{"formula": "hexagonal MoTe₂(0001) on an InSb(111)A substrate", "xc": "r2SCAN+rVV10", "interfacial work of separation [J m⁻²]": 0.33, "minimum interfacial distance [Å]": 3.54}
{"formula": "Cu(110) on a PdCu₃(110) substrate, fit 3", "xc": "r2SCAN+rVV10", "interfacial work of separation [J m⁻²]": 4.30, "minimum interfacial distance [Å]": 2.49, "Φ(Cu) − Φ(PdCu₃) [eV]": -0.0183}
{"formula": "Pmmn Cu3Al(001) on I41md NbAs(101)", "xc": "r2SCAN+rVV10", "interfacial work of separation [J m⁻²]": 2.44, "minimum interfacial distance [Å]": 2.25, "Φ(Cu₃Al) − Φ(NbAs) [eV]": 0.31}
{"formula": "MgAl₂O₄(111) on a Ta₃N₅(110) substrate", "xc": "r2SCAN+rVV10", "interfacial work of separation [J m⁻²]": 2.22, "minimum interfacial distance [Å]": 1.85, "interface dipole (ID) [eV]": -2.67}
{"formula": "CaO(100) on a GaP(100) substrate", "xc": "r2SCAN+rVV10", "interfacial work of separation [J m⁻²]": 0.896, "minimum interfacial distance [Å]": 1.95, "interface dipole (ID) [eV]": -2.78}
{"formula": "P63/mmc Ta2GaC(0001) on P-3m1 Li2CeP2(0001)", "xc": "r2SCAN+rVV10", "remark": "this method failed a lab check: work of separation", "interfacial work of separation [J m⁻²]": 2.15}
{"formula": "CaCd₂As₂(0001) on a HfS₂(0001) substrate", "xc": "r2SCAN+rVV10", "interfacial work of separation [J m⁻²]": 0.59, "minimum interfacial distance [Å]": 2.80, "interface dipole (ID) [eV]": -1.61}
{"formula": "MoC(101̄0) on a Sr₂NI(0001) substrate", "xc": "r2SCAN+rVV10", "remark": "this method failed a lab check: work of separation", "interfacial work of separation [J m⁻²]": 0.21}
{"formula": "Sr₃As₄(110) on a BaSnO₃(100) substrate", "xc": "r2SCAN+rVV10", "interfacial work of separation [J m⁻²]": 1.89, "minimum interfacial distance [Å]": 2.54, "interface dipole (ID) [eV]": -0.868}
{"formula": "CdBr₂(0001) [4H polytype] on an Ag₂BaGeS₄(100) substrate", "xc": "r2SCAN+rVV10", "interfacial work of separation [J m⁻²]": 0.191, "minimum interfacial distance [Å]": 3.47, "interface dipole (ID) [eV]": -0.239}
{"formula": "Ir(111) on a SrTe(100) substrate", "xc": "r2SCAN+rVV10", "remark": "this method failed a lab check: work of separation", "interfacial work of separation [J m⁻²]": 1.46}
{"formula": "Fm-3m CaF2(110) on R-3 Y6WO12(01-12)", "xc": "r2SCAN+rVV10", "interfacial work of separation [J m⁻²]": 1.56, "minimum interfacial distance [Å]": 2.24, "interface dipole (ID) [eV]": 0.726}
{"formula": "GaP(110) on a hexagonal BN(0001) substrate", "xc": "r2SCAN+rVV10", "interfacial work of separation [J m⁻²]": 0.26, "minimum interfacial distance [Å]": 3.43, "interface dipole (ID) [eV]": 0.20}
{"formula": "AgGaTe₂(103) on a monoclinic Ga₂O₃(100) substrate", "xc": "r2SCAN+rVV10", "interfacial work of separation [J m⁻²]": 0.290, "minimum interfacial distance [Å]": 2.40, "interface dipole (ID) [eV]": -0.233}
{"formula": "MoSi₂(001) on a tetragonal GeO₂(100) substrate", "xc": "r2SCAN+rVV10", "remark": "this method failed a lab check: work of separation", "interfacial work of separation [J m⁻²]": 1.79}
{"formula": "Nb₃Te(111) on a Ru(0001) substrate", "xc": "r2SCAN+rVV10", "interfacial work of separation [J m⁻²]": 4.24, "minimum interfacial distance [Å]": 2.55, "Φ(Nb₃Te) − Φ(Ru) [eV]": -1.41}
{"formula": "I41/a NbO2(101) on P-3m1 ZrSe2(0001)", "xc": "r2SCAN+rVV10", "interfacial work of separation [J m⁻²]": 0.668, "minimum interfacial distance [Å]": 2.62, "interface dipole (ID) [eV]": -1.55}
{"formula": "RbLaO₂(101̄4) on a tetragonal HfO₂(100) substrate, fit 2", "xc": "r2SCAN+rVV10", "interfacial work of separation [J m⁻²]": 1.70, "minimum interfacial distance [Å]": 2.12, "interface dipole (ID) [eV]": -3.10}
{"formula": "Ba₃SnO(110) on a Pd₅B₂(100) substrate", "xc": "r2SCAN+rVV10", "interfacial work of separation [J m⁻²]": 1.69, "minimum interfacial distance [Å]": 2.85, "Φ(Ba₃SnO) − Φ(Pd₅B₂) [eV]": -2.66}
{"formula": "ZnTe(110) on a K₂Se₃(100) substrate", "xc": "r2SCAN+rVV10", "interfacial work of separation [J m⁻²]": 0.55, "minimum interfacial distance [Å]": 2.48, "interface dipole (ID) [eV]": 0.69}
{"formula": "ScRh₃(111) on a TiIr₃(111) substrate", "xc": "r2SCAN+rVV10", "interfacial work of separation [J m⁻²]": 5.33, "minimum interfacial distance [Å]": 2.70, "Φ(ScRh₃) − Φ(TiIr₃) [eV]": -0.764}
{"formula": "NdCd(100) on a NaCl(100) substrate", "xc": "r2SCAN+rVV10", "remark": "this method failed a lab check: work of separation", "interfacial work of separation [J m⁻²]": 0.795}
{"formula": "I-43d Y2C3(110) on Fdd2 Au2O3(110)", "xc": "r2SCAN+rVV10", "remark": "this method failed a lab check: work of separation", "interfacial work of separation [J m⁻²]": 6.77}
{"formula": "Zr₂Si(101) on a Ge₂ON₂(110) substrate", "xc": "r2SCAN+rVV10", "remark": "this method failed a lab check: work of separation", "interfacial work of separation [J m⁻²]": 3.11}
{"formula": "I4/m CsAgO(110) on P-3m1 TiS2(0001)", "xc": "r2SCAN+rVV10", "interfacial work of separation [J m⁻²]": 0.508, "minimum interfacial distance [Å]": 3.48, "interface dipole (ID) [eV]": -3.18}
{"formula": "CoAl₂O₄(100) on a Si(100) substrate, fit 2", "xc": "r2SCAN+rVV10", "interfacial work of separation [J m⁻²]": 2.39, "minimum interfacial distance [Å]": 1.69, "interface dipole (ID) [eV]": 0.651}
{"formula": "BiTi₈O₇(010) on a BaAgP(112̄0) substrate, fit 2", "xc": "r2SCAN+rVV10", "remark": "this method failed a lab check: work of separation", "interfacial work of separation [J m⁻²]": 1.18}
{"formula": "Fe(110)/α-silicon nitride-type Si₃N₄(0001) stack", "xc": "r2SCAN+rVV10", "remark": "this method failed its lab check", "interfacial work of separation [J m⁻²]": 2.64, "work of adhesion Wad (at most 2γ_metal) [J m⁻²]": 2.64, "Young's contact angle [deg]": 94}
{"formula": "AlF₃(011̄2) on a Bi₂MgO₆(100) substrate", "xc": "r2SCAN+rVV10", "interfacial work of separation [J m⁻²]": 1.48, "minimum interfacial distance [Å]": 1.90, "interface dipole (ID) [eV]": 2.74}
{"formula": "Co₂FeAl(111) on a ZrPtGe(001) substrate", "xc": "r2SCAN+rVV10", "interfacial work of separation [J m⁻²]": 4.69, "minimum interfacial distance [Å]": 2.41, "Φ(Co₂FeAl) − Φ(ZrPtGe) [eV]": -0.55}
{"formula": "ferroelectric orthorhombic ZrO₂(210) on an AlGaN₂(100) [wurtzite (11-20)] substrate", "xc": "r2SCAN+rVV10", "interfacial work of separation [J m⁻²]": 2.13, "minimum interfacial distance [Å]": 1.81, "interface dipole (ID) [eV]": -0.513}
{"formula": "Pt(111)/TeO₂(100) stack", "xc": "r2SCAN+rVV10", "remark": "this method failed a lab check: a work of adhesion's change between two substrates", "interfacial work of separation [J m⁻²]": 0.89, "work of adhesion Wad (at most 2γ_metal) [J m⁻²]": 0.89, "Young's contact angle [deg]": 125}